First-principles data

hybrid DFT (HSE06) run on rubidium lithium uranium bromide (RbLiUBr6) (P-31c) finished: sizes of the largest moments within atomic spheres (U) = 1.94 μB
hybrid DFT (HSE06) run on magnesium titanium oxide (Mg3Ti9O20) (P1) finished: sizes of the largest moments within atomic spheres (Ti) = 0.65 μB
hybrid DFT (HSE06) run on iron tantalum oxide (FeTaO4) (Pnc2) finished: sizes of the largest moments within atomic spheres (Fe) = 4.04 μB [experimental value: FeTaO4 (P42/mnm): ordered moment 2.96 μB (for Fe, 77 K)]
hybrid DFT (HSE06) run on silver magnesium palladium fluoride (AgMgPdF6) (C2/c) finished: sizes of the largest moments within atomic spheres (Pd) = 0.63 μB, sizes of the largest moments within atomic spheres (F) = 0.11 μB
hybrid DFT (HSE06) run on cesium ytterbium selenide (CsYbSe2) (P63/mmc) finished: sizes of the largest moments within atomic spheres (Yb) = 0.96 μB
hybrid DFT (HSE06) run on iron hafnium fluoride (FeHfF6) (Immm) finished: sizes of the largest moments within atomic spheres (Fe) = 3.51 μB
hybrid DFT (HSE06) run on strontium silver manganese chloride (SrAg2MnCl6) (R-3) finished: sizes of the largest moments within atomic spheres (Mn) = 4.51 μB
hybrid DFT (HSE06) run on rubidium molybdenum fluoride (RbMoF4) (P21/c) finished: sizes of the largest moments within atomic spheres (Mo) = 1.69 μB
hybrid DFT (HSE06) run on Na4Co3PaO8 (C2/m) finished: sizes of the largest moments within atomic spheres (Co) = 2.99 μB, sizes of the largest moments within atomic spheres (O) = 0.13 μB
hybrid DFT (HSE06) run on thallium manganese vanadium bromide (TlMnVBr6) (C2) finished: sizes of the largest moments within atomic spheres (Mn) = 4.55 μB, sizes of the largest moments within atomic spheres (V) = 1.85 μB
hybrid DFT (HSE06) run on manganese hafnium oxide (MnHfO4) (P2/c) finished: sizes of the largest moments within atomic spheres (Mn) = 2.56 μB
hybrid DFT (HSE06) run on Sr2CoPoO6 (P21/c) finished: sizes of the largest moments within atomic spheres (Co) = 2.58 μB
hybrid DFT (HSE06) run on iron chromium oxide (Fe2Cr3O12) (P-1) finished: sizes of the largest moments within atomic spheres (Fe) = 3.98 μB, sizes of the largest moments within atomic spheres (O) = 0.10 μB
hybrid DFT (HSE06) run on SrCu3O4 (Cmmm) finished: sizes of the largest moments within atomic spheres (Cu) = 0.69 μB
hybrid DFT (HSE06) run on NiMn2O4 (Imma) finished: sizes of the largest moments within atomic spheres (Mn) = 3.94 μB, sizes of the largest moments within atomic spheres (Ni) = 1.67 μB
hybrid DFT (HSE06) run on radium cerium iridium oxide (Ra2CeIrO6) (Fm-3m) finished: sizes of the largest moments within atomic spheres (Ir) = 0.52 μB